C$_{10}$H$_{12}$N$_4$O$_5$S$_2$Zn (C2/c) by r²SCAN+rVV10 => minimum O–H interatomic distance 0.99 Å, minimum N–H interatomic distance 1.02 Å, minimum C–H interatomic distance 1.08 Å, minimum C–O interatomic distance 1.25 Å, minimum C–N interatomic distance 1.33 Å, distance between nearest carbon atoms 1.35 Å
BiCaO$_3$ (Pnma) by r²SCAN => minimum Bi–O interatomic distance 2.07 Å, minimum Ca–O interatomic distance 2.29 Å
Cd$_4$PbO$_5$ (I4/m) by r²SCAN => minimum Cd–O interatomic distance 2.26 Å, minimum Pb–O interatomic distance 2.44 Å
InSrP (P3m1) by r²SCAN+rVV10 => minimum In–P interatomic distance 2.71 Å, minimum Sr–P interatomic distance 3.00 Å
Sr2RhIr3 (R-3m) by r²SCAN => distance between nearest iridium atoms 2.69 Å, minimum Rh–Ir interatomic distance 2.75 Å, minimum Sr–Rh interatomic distance 3.16 Å
NaTlIn2Br8 (R32) by r²SCAN+rVV10 => minimum In–Br interatomic distance 2.51 Å, minimum Na–Br interatomic distance 3.01 Å, minimum Tl–Br interatomic distance 3.77 Å
Rb2GeCl4F2 (C2/m) by r²SCAN+rVV10 => minimum Ge–F interatomic distance 1.80 Å, minimum Ge–Cl interatomic distance 2.30 Å, minimum Rb–F interatomic distance 2.94 Å
Fe$_7$CoSr$_8$O$_{24}$ (Pm$\bar{3}$m) by r²SCAN+U => minimum Fe–O interatomic distance 1.91 Å, minimum Co–O interatomic distance 1.94 Å, minimum Sr–O interatomic distance 2.71 Å
Ti12ZnGa3 (P4/mmm) by r²SCAN => minimum Ti–Ga interatomic distance 2.82 Å, distance between nearest titanium atoms 2.82 Å, minimum Ti–Zn interatomic distance 2.84 Å
BaCdV2O7 (Pnma) by r²SCAN => minimum V–O interatomic distance 1.64 Å, minimum Cd–O interatomic distance 2.22 Å, minimum Ba–O interatomic distance 2.68 Å
BaNa$_4$Br$_6$ (Cmcm) by r²SCAN+rVV10 => minimum Na–Br interatomic distance 2.86 Å, minimum Ba–Br interatomic distance 3.19 Å
MnNb4O12 (P1) by r²SCAN+U => minimum Nb–O interatomic distance 1.78 Å, minimum Mn–O interatomic distance 1.84 Å